DFT results

We ran r2SCAN+rVV10 on hexagonal CsCaSb in P63/mmc and found that its unit cell volume (Z = 2) is 269.5 Å³. When tetragonal HfGeTe in P4/nmm is calculated with r2SCAN meta-GGA, the unit cell volume is 142.4 Å³ and the number of atoms in the cell is 6. When rhombohedral In3Al2P2Sb3 in R3m is calculated with DFT-LDA, the unit cell volume (hexagonal axes) is 840.0 Å³, the number of formula units Z is 3 and the volume per atom is 28.00 Å³. We ran revPBE+D3 on perovskite HoCoO3 and found that its unit cell volume (20 atoms) is 204.2 Å³. When monoclinic SrP3 in C2/m is calculated with r2SCAN meta-GGA, the unit cell volume (Z = 4) is 356.5 Å³ and the volume per atom is 22.28 Å³. We ran MACE-MPA-0 (machine-learned potential) on Nb2Co2In in P4/mbm and found that its unit cell volume (Z = 2) is 154.1 Å³. When Ag2ZnIn in Cmmm is calculated with HSE06 hybrid DFT, the unit cell volume is 147.0 Å³ and the number of formula units Z is 2. We ran MACE-MPA-0 (machine-learned potential) on rhombohedral ZnIrAs2 in R3m and found that its unit cell volume (hexagonal axes) is 267.3 Å³ and its number of formula units Z is 3. When monoclinic LiBaGaP2 in C2/m is calculated with DFT (PBEsol), the unit cell volume (20 atoms) is 428.7 Å³ and the volume per atom is 21.43 Å³. When orthorhombic BaTiRhP2 in F222 is calculated with r2SCAN meta-GGA, the unit cell volume is 416.6 Å³ and the number of atoms in the cell is 20. When rhombohedral CsBi(SO4)2 in R-3 is calculated with r2SCAN+rVV10, the unit cell volume (hexagonal axes) is 582.1 Å³, the number of atoms in the cell is 36 and the volume per atom is 16.17 Å³. When orthorhombic Na3MoO4 in Pmn21 is calculated with r2SCAN+U, the unit cell volume is 247.4 Å³ and the number of atoms in the cell is 16. When cubic MnCo4Ga3 in Im-3m is calculated with DFT (PBE), the unit cell volume (16 atoms) is 189.6 Å³. When In2AlGa5O12 in P1 is calculated with DFT (PBE), the unit cell volume is 233.9 Å³, the number of formula units Z is 1 and the volume per atom is 11.70 Å³. We ran HSE06 hybrid DFT on monoclinic SrCO3 in C2/m and found that its unit cell volume is 272.6 Å³ and its number of formula units Z is 4. We ran SCAN on tetragonal ordered PbHf0.5Ti0.5O3 in P4mm and found that its unit cell volume (10 atoms) is 133.1 Å³ and its volume per atom is 13.31 Å³. We ran r2SCAN meta-GGA on tetragonal BaWS4 in I41/amd and found that its unit cell volume (24 atoms) is 777.4 Å³ and its volume per atom is 32.39 Å³. We ran r2SCAN meta-GGA on rhombohedral Y2Zr3C4 in R-3m and found that its unit cell volume (hexagonal axes) is 436.6 Å³, its number of atoms in the cell is 27 and its volume per atom is 16.17 Å³. When orthorhombic CaPb2Te3 in Immm is calculated with r2SCAN meta-GGA, the unit cell volume is 411.2 Å³ and the number of formula units Z is 2. We ran MACE-MPA-0 (machine-learned potential) on trigonal SrAl2NbO6 in P-3m1 and found that its unit cell volume (10 atoms) is 121.2 Å³. When tetragonal U3Si2 in P4/mbm is calculated with r2SCAN meta-GGA, the unit cell volume (10 atoms) is 218.9 Å³. When monoclinic HfZr2N3 in C2/m is calculated with DFT (PBEsol), the unit cell volume (Z = 2) is 139.8 Å³. When orthorhombic SrH2Cl4 in Fddd is calculated with r2SCAN+rVV10, the unit cell volume is 1233 Å³ and the number of formula units Z is 8. We ran r2SCAN meta-GGA on rhombohedral PbGeF6 in R-3 and found that its unit cell volume (hexagonal axes) is 301.9 Å³, its number of formula units Z is 3 and its volume per atom is 12.58 Å³.